Simulation summary

Formula; Space group; Theory; Result
monoclinic KRhP4O12; C2/m; DFT-r2SCAN; electron effective mass along the c axis 2.7 mₑ
orthorhombic ThSF2; Pmmn; DFT-r2SCAN; "electron effective mass along b 2.3 mₑ; a-axis electron effective mass 6.0 mₑ; electron effective mass along the c axis 8.0 mₑ"
Na3LiPa2S6; C2/m; DFT-r2SCAN; "electron effective mass at 2° from [101] 4.7 mₑ; electron effective mass at 3° from [10−1] 11 mₑ; electron effective mass along b 13 mₑ"
Cs2SnI4Br2; C2/m; r²SCAN+rVV10; "electron effective mass along b 0.26 mₑ; electron effective mass along the c axis 0.27 mₑ; conduction-band effective mass along the bc-plane normal 0.39 mₑ"
rhombohedral Cs3GaU3S8; R-3m; r²SCAN+rVV10; mn* parallel to the (001) plane 4.7 mₑ
MgBe2N2; P-3m1; DFT-r2SCAN; "mn* parallel to the (001) plane 0.47 mₑ; electron effective mass along the c axis 1.4 mₑ"
monoclinic NaAl2WO6; C2/c; r²SCAN+U; electron effective mass along the c axis 3.0 mₑ
trigonal Cs3TlMg2Br8; P-3m1; r²SCAN+rVV10; "mn* parallel to the (001) plane 1.5 mₑ; electron effective mass along the c axis 3.5 mₑ"
C24H22CoN8O4S2; P-1; r²SCAN+rVV10; "electron effective mass at 12° from [111] 5.0 mₑ; effective electron mass at 27° to the a* axis 5.7 mₑ; electron effective mass at 13° from [1−11] 16 mₑ"
monoclinic SrNpBr6; C2/m; r²SCAN+rVV10; "electron m* at 11° relative to the a–b plane normal 4.9 mₑ; effective electron mass at 11° to the a direction 8.2 mₑ; electron effective mass along b 14 mₑ"
monoclinic KCaCoCl5; C2/c; r²SCAN+U+rVV10; electron m* at 4° relative to the a–b plane normal 43 mₑ
triclinic KC2O4N5·2H2O; P1; r²SCAN+rVV10; "electron effective mass at 3° from the b axis 2.2 mₑ; electron effective mass at 31° from [10−1] 29 mₑ; electron effective mass at 13° from [101] 30 mₑ"